Simulation summary

- Rh (Fm-3m): PBEsol direction-averaged CLTE at 300 K 7.694 ppm/K, overall Grueneisen parameter (T = 300 K) 2.294, Cp at 300 K 24.68 J/(mol K), absolute entropy at 298.15 K 30.68 J/(mol K); vs measured: linear thermal expansion coefficient = 8.5 10⁻⁶/K (fcc (A1), 273 to 373 K), Grüneisen parameter = 2.32 (298 K, thermal expansion), heat capacity = 25 J/(mol K) (at STP), standard entropy = 31.8 J/(mol K) (fcc, 298 K)
- CaMg3S4 (No. 221): PBEsol direction-averaged CLTE at 300 K 16.47 ppm/K, overall Grueneisen parameter (T = 300 K) 1.790, Cp at 300 K 186.96 J/(mol K), absolute entropy at 298.15 K 218.16 J/(mol K)